According to r2SCAN+rVV10, Cs3Ca2Cl7 in I4/mmm, No. 139 has a net magnetisation of 0.00 μB per formula unit.
According to r2SCAN, ZrPdAs in P-62m, No. 189 has a net magnetisation of 0.28 μB per formula unit.
At the r2SCAN+U level, columbite manganese(II) niobate shows a net magnetisation of 0.00 μB per formula unit.
According to r2SCAN, MnCo2 in Cmmm, No. 65 has a net magnetisation of 6.90 μB per formula unit.
According to r2SCAN+U+rVV10, LiCr3Cl8 in R-3m, No. 166 has a net magnetisation of 11.00 μB per formula unit.
According to r2SCAN+rVV10, LiTmMgS3 in Imm2 (remark: 4f moments left out) has a net magnetisation of 0.00 μB per formula unit.
At the r2SCAN level, FeGeSe2 in Pmn21 shows a net magnetisation of 0.00 μB per formula unit.
At the r2SCAN+rVV10 level, In3TaSe4 in I-43m, No. 217 shows a net magnetisation of 0.00 μB per formula unit.
At the r2SCAN+U level, GaTi3O6 in Pm, No. 6 shows a net magnetisation of 0.00 μB per formula unit.
According to r2SCAN+rVV10, tantalum dioxide bromide in Cmcm, No. 63 has a net magnetisation of 0.00 μB per formula unit.
At the PBE+U level, K2Fe2O3 in I213, No. 199 shows a net magnetisation of 0.00 μB per formula unit.
According to r2SCAN, CaGd3Tb4N8 in I4/mmm, No. 139 (remark: 4f moments left out) has a net magnetisation of 20.03 μB per formula unit.
At the r2SCAN level, MgFePd6 in P4/mmm shows a net magnetisation of 4.77 μB per formula unit.
At the PBE level, CrOCl in Pmmn shows a net magnetisation of 0.00 μB per formula unit.
According to PBEsol, Ca2CuAgCoO2S2 in I-4m2, No. 119 (remark: another spin order may be lower) has a net magnetisation of 1.83 μB per formula unit.
At the HSE06 level, HfFeBC in P4/nmm (remark: not the ground state) shows a net magnetisation of 1.70 μB per formula unit.
According to r2SCAN+U, SrMnO2Br in Cmcm, No. 63 has a net magnetisation of 0.00 μB per formula unit.
According to LDA, L10 CoPt has a net magnetisation of 2.19 μB per formula unit.
According to PBEsol, NiPd in R-3m, No. 166 has a net magnetisation of 1.04 μB per formula unit.
According to AM05, Fe4Al3Ge in P4/mmm (remark: other calculations of this phase find no net moment) has a net magnetisation of 1.36 μB per formula unit.
According to r2SCAN, SrIrTeO6 in P312, No. 149 has a net magnetisation of 0.00 μB per formula unit.
According to optB88-vdW, Co4Pd in R-3m, No. 166 has a net magnetisation of 6.84 μB per formula unit.
According to r2SCAN+rVV10, ZrSbAs in Pnnm, No. 58 has a net magnetisation of 0.00 μB per formula unit.
According to PBE, ScTaTi4 in F-43m (remark: another spin order may be lower) has a net magnetisation of 6.31 μB per formula unit.
At the HSE06 level, cubic dimagnesium silicide shows a net magnetisation of 0.00 μB per formula unit.
According to r2SCAN, Bi4Nb2O11 in P-1 has a net magnetisation of 0.00 μB per formula unit.
According to r2SCAN, Na2BiPuO6 in R3 has a net magnetisation of 0.00 μB per formula unit.
At the r2SCAN level, MgCo6Si6 in P6/mmm, No. 191 shows a net magnetisation of 0.00 μB per formula unit.
According to PBEsol, RuPtCuAl3 in Pmm2, No. 25 (remark: another spin order may be lower) has a net magnetisation of 0.70 μB per formula unit.
According to r2SCAN+rVV10, α-stannous sulfide has a net magnetisation of 0.00 μB per formula unit.
According to r2SCAN+rVV10, cubic KSF in Fm-3m, No. 225 has a net magnetisation of 0.00 μB per formula unit.
At the PBE level, Li3CoAl in P4mm, No. 99 shows a net magnetisation of 0.11 μB per formula unit.